First-principles data

At the PET-OMat-S (machine-learned potential) level, CoPt7Si8 [Pm] shows a unit cell volume of 237.6 Å³, a number of formula units Z of 1 and a volume per atom of 14.85 Å³.

According to r2SCAN, AcMgSi [I4/mmm] has a unit cell volume (Z = 4) of 323.3 Å³.

At the PBEsol level, calcium zirconium oxide [R-3c] shows a unit cell volume (hexagonal axes, Z = 6) of 390.6 Å³ and a volume per atom of 13.02 Å³.

According to PBEsol, In3GaAs3Sb [Pm] has a unit cell volume of 226.6 Å³, a number of formula units Z of 1 and a volume per atom of 28.32 Å³.

According to PET-OMat-S (machine-learned potential), nickel gallium oxide [R3m] has a unit cell volume (hexagonal axes) of 447.5 Å³ and a number of formula units Z of 6.

According to PBE+D3(BJ), NbReS2Se2 [R3m] has a unit cell volume (hexagonal axes) of 334.0 Å³ and a number of formula units Z of 3.

At the r2SCAN level, diopside (calcium magnesium disilicate) shows a unit cell volume of 438.0 Å³ and a number of formula units Z of 4.

At the rev-vdW-DF2 level, Ga2TeS [R3m] shows a unit cell volume (hexagonal axes, 12 atoms) of 316.5 Å³.

At the r2SCAN+rVV10 level, Ga2Bi2Te5 [P-3m1] shows a unit cell volume (9 atoms) of 272.9 Å³.

According to PBEsol, CaAuP [P6_3/mmc] has a unit cell volume of 121.5 Å³ and a number of atoms in the cell of 6.

At the r2SCAN+D3(BJ)-ATM level, V2CdBr6 [C2/m] (remark: not the ground state) shows a unit cell volume (Z = 2) of 486.7 Å³ and a volume per atom of 27.04 Å³.

According to r2SCAN+rVV10, Cd2SnSiAs4 [I-4] has a unit cell volume of 412.2 Å³ and a number of formula units Z of 2.